Q: What does DFT (r2SCAN) give for CaB2C6 [Fmm2]?
A: The net magnetic moment is 0.00 μB per formula unit.

Task: estimate the TM result for Sn3VSe8 [P-3m1] (remark: another spin order may be lower).
Answer: net magnetic moment 1.19 μB per formula unit

Q: What does DFT (r2SCAN) give for InFe4Ti [F-43m]?
A: The net magnetic moment is 7.70 μB per formula unit.

Q: What does DFT (PBE) give for CrNiCl6 [R3] (remark: not the ground state; doubtful: the run may have ended in a false, metastable or unconverged electronic or spin state)?
A: The net magnetic moment is 0.00 μB per formula unit.

Task: estimate the DFT (r2SCAN) result for Al4AuCuCo4Ir2Mn4 [I-42m] (remark: another spin order may be lower).
Answer: net magnetic moment 19.95 μB per formula unit

Task: estimate the DFT (r2SCAN) result for Cr2RbCsF8 [Pmmn].
Answer: net magnetic moment 0.00 μB per formula unit

Q: What does r²SCAN+U give for UAl2O6 [P-31m]?
A: The net magnetic moment is 0.00 μB per formula unit.

Q: What does DFT (r2SCAN) give for Ru4LaB4 [P42/n]?
A: The net magnetic moment is 0.00 μB per formula unit.

Task: estimate the hybrid DFT (HSE06) result for Pt2RbS3 [R-3m].
Answer: net magnetic moment 0.00 μB per formula unit

Q: What does DFT (r2SCAN) give for MgLaSi2 [I41/amd]?
A: The net magnetic moment is 0.00 μB per formula unit.

Task: estimate the r²SCAN+rVV10 result for AuMnTe2 [P21/m].
Answer: net magnetic moment 0.00 μB per formula unit

Task: estimate the r²SCAN+U result for Ni2Li3O5 [C2] (remark: the magnetic order is undecided).
Answer: net magnetic moment 1.0 μB per formula unit

Q: What does r²SCAN+U give for VFeCoO4 [Imma]?
A: The net magnetic moment is 0.00 μB per formula unit.

Task: estimate the DFT (r2SCAN) result for Mg3Sr3Li7O3F13 [P4/nmm].
Answer: net magnetic moment 0.00 μB per formula unit

Q: What does DFT (r2SCAN) give for Cd2PtCaBa4 [Fmmm]?
A: The net magnetic moment is 0.00 μB per formula unit.

Task: estimate the PBE+U result for TaNi3Li2O8 [R-3m] (remark: another spin order may be lower).
Answer: net magnetic moment 3.00 μB per formula unit